Calculated properties

formula & space group & case & functional & remark & result \\
\hline
YNiPd$_{2}$Ga$_{4}$ & #166 & - & r2SCAN meta-GGA & - & unscreened Drude plasma energy 5.24 eV; minimum unscreened ħω_p over polarizations 3.35 eV; ħω of the lowest plasmon 14.53 eV; plasmonic figure of merit −ε′/ε″ at 633 nm 0.17; solar-weighted absorptance of an optically thick sample 39 %; daylight transmittance of a 10 nm film 32 % \\
NdCrO3 & Pnma & (121) surface & r2SCAN+U & - & adsorption energy of atomic hydrogen on a surface anion -0.33 eV \\
non-crystalline (Al$_{2}$O$_{3}$)$_{0.439}$(SrO)$_{0.36}$(TiO$_{2}$)$_{0.201}$ & - & - & r2SCAN+rVV10 & a learned potential made the glass & high-frequency relative permittivity (ε$_{∞}$) 3.06; ε$_{s}$ 10.7 \\
K$_{4}$InO$_{3}$ & #2 & - & r2SCAN meta-GGA & - & d$_{NN}$(In–O) 2.10 Å; d$_{NN}$(K–O) 2.57 Å \\
RbNaMgCdBi$_{2}$ & #25 & - & r2SCAN meta-GGA & - & V/N 34.1 A^3/atom \\
YRhAl11 & C2/m & - & r2SCAN meta-GGA & - & Y 4d partial density of states at the Fermi level per eV per Y atom 0.63; Rh 4d partial density of states at the Fermi level per eV per Rh atom 0.38; Al 3p partial density of states at the Fermi level per eV per Al atom 0.23 \\
ThZnGe$_{2}$ & #139 & - & r2SCAN meta-GGA & - & interband ε$_{2}$ at 0.5 eV 73; interband ε$_{2}$ at 0.75 eV 24; interband ε$_{2}$ at 1 eV 24; interband ε$_{2}$ at 1.25 eV 27; interband ε$_{2}$ at 1.5 eV 25; interband ε$_{2}$ at 2 eV 20 \\
CsCl-type DyAl & - & - & ab initio molecular dynamics (r2SCAN, at a learned potential's melting point) & - & volume of the solid at the calculated melting point from ab initio molecular dynamics 24.33 A^3/atom \\